Simulation summary

We ran r²SCAN on orthorhombic Mn5Fe5Si2C2 (Cmcm, No. 63) and found that its worst-axis ρ_0λ is 29.0 ×10⁻¹⁶ Ω m² and its transport spin polarization is 54 %.

We ran r²SCAN on orthorhombic Mg2Rh3Ga (Cmmm, No. 65) and found that its worst-axis ρ_0λ is 11.3 ×10⁻¹⁶ Ω m².

When LaMgGa (Pnma) is calculated with r²SCAN, the worst-axis ρ_0λ is 83.1 ×10⁻¹⁶ Ω m².

We ran r²SCAN on Cu4Au3 (I4/mmm) and found that its worst-axis ρ_0λ is 9.82 ×10⁻¹⁶ Ω m².

We ran r²SCAN on monoclinic Zr2TiPd4As4 (Pm, No. 6) and found that its worst-axis ρ_0λ is 299 ×10⁻¹⁶ Ω m².

When UPtAl (P-62m) is calculated with r²SCAN, the worst-axis ρ_0λ is 58.5 ×10⁻¹⁶ Ω m².

When tetragonal Ca2ScPd4Sn3 (P-4m2, No. 115) is calculated with r²SCAN, the worst-axis ρ_0λ is 44.3 ×10⁻¹⁶ Ω m².

We ran r²SCAN on Ca6InGa (I4/mmm) and found that its worst-axis ρ_0λ is 19.9 ×10⁻¹⁶ Ω m².